{"formula": "MoPtSi", "sg": "Pnma", "xc": "DFT-r2SCAN", "Vzz at the Mo nucleus [×10²¹ V/m²]": -8.47, "quadrupole asymmetry parameter for molybdenum": 0.40, "absolute value of the nuclear quadrupole coupling constant of molybdenum [MHz]": 4.51, "highest Mo NQR frequency [MHz]": 1.31, "Vzz at the Si nucleus [×10²¹ V/m²]": -1.30}
{"formula": "La6GeTe5", "sg": "C2/m", "xc": "r2SCAN+rVV10", "plasma frequency ωp [eV]": 3.56, "r.m.s. Fermi speed [×10⁵ m/s]": 5.63, "ρ0λ product [×10⁻¹⁶ Ω m²]": 22.6, "smallest intraband plasma frequency [eV]": 3.45, "max. plasma freq. [eV]": 3.65, "resistivity × MFP along the best axis [×10⁻¹⁶ Ω m²]": 21.4}
{"formula": "ordered Hg₀.₈Zn₀.₂Te", "sg": "R3m", "xc": "r2SCAN with spin–orbit coupling", "remark": "The undoped crystal's own electrons and holes change the coefficient by 10 μV/K or more up to 10¹⁹ per cm³ at 300 K, up to 10¹⁹ at 600 K and up to 10²⁰ at 900 K, and the second set's often at heavier doping and lower temperature too. Those values, of which some even have their sign reversed, hang on the overlap, and on giving electrons and holes the same relaxation time. r2SCAN can close a real gap", "Seebeck coefficient Sa of the undoped material at 300 K [uV/K]": -40, "Seebeck coefficient Sa of the undoped material at 600 K [uV/K]": -49, "Seebeck coefficient Sa of the undoped material at 900 K [uV/K]": -50}
{"formula": "NaHF2", "sg": "I4/mcm", "xc": "DFT-r2SCAN", "stiffness matrix element C11 [GPa]": 97.3, "stiffness matrix element C12 [GPa]": 47.6, "stiffness matrix element C13 [GPa]": 13.9, "stiffness matrix element C33 [GPa]": 74.0, "stiffness matrix element C44 [GPa]": 14.3, "stiffness matrix element C66 [GPa]": 51.5}
{"formula": "Bi₂Sn₆Se₉", "sg": "Cmcm", "xc": "r2SCAN+rVV10", "nearest-neighbour Bi–Se distance [Å]": 2.80, "nearest-neighbour Sn–Se distance [Å]": 2.82}
{"formula": "Rb3PuV2O8", "sg": "P-3m1", "xc": "DFT-r2SCAN", "net magnetization [μB/atom]": 0.36}
{"formula": "Cs₄TaV₂PN₈", "sg": "I4̄2d", "xc": "r2SCAN+rVV10", "net magnetization [μB/atom]": 0.00}
{"formula": "FeCo2Ni2", "sg": "R3m", "case": "-0.75% biaxial strain in the (0001) plane", "xc": "DFT-r2SCAN", "calculated band gap [eV]": 0.00}
{"formula": "PdGa₃", "sg": "Cmcm", "xc": "DFT-r2SCAN", "stiffness matrix element C44 [GPa]": 28.8, "stiffness matrix element C55 [GPa]": 70.1, "stiffness matrix element C66 [GPa]": 13.8}
{"formula": "trifluoramine (022̄1)", "sg": "R3c", "xc": "r2SCAN+rVV10", "γ_surf [J/m^2]": 0.06}
{"formula": "CsTl2ClF2", "sg": "P21/m", "xc": "r2SCAN+rVV10", "calculated Eg^dir [eV]": 3.89, "calculated Eg^SOC [eV]": 3.45}
{"formula": "amorphous Ta69Al31 oxide", "xc": "r2SCAN+rVV10", "remark": "a learned potential made the glass", "mass density (ρ) [g cm⁻³]": 6.583, "Young's modulus E [GPa]": 97.325, "average cation coordination number": 5.240, "average bond length [Å]": 1.916, "per-atom formation energy [eV/atom]": -3.069}
{"formula": "C₁₄H₁₀O₂N₄", "sg": "P1̄", "xc": "r2SCAN+rVV10", "mean Bader basin volume V_Bader of C [Å³]": 9.3, "mean Bader basin volume V_Bader of H [Å³]": 6.3, "mean Bader basin volume V_Bader of O [Å³]": 13.9, "mean Bader basin volume V_Bader of N [Å³]": 14.8}
{"formula": "Ga₂Si₂O₇", "sg": "P2₁/c", "xc": "DFT-r2SCAN", "heat of formation [eV/atom]": -2.56}
{"formula": "Ti₂O₃(TeO₃)", "sg": "P2₁", "xc": "r2SCAN+rVV10", "calculated density [g cm⁻³]": 4.89, "cohesive energy of the solid [eV/atom]": 5.84}
{"formula": "cesium tetrafluoroantimonate", "sg": "Pbam", "case": "point defect Hᵢ", "xc": "DFT-HSE06", "(+/-) CTL above the VBM [eV]": 3.39, "(+/-) CTL below the CBM [eV]": 2.45}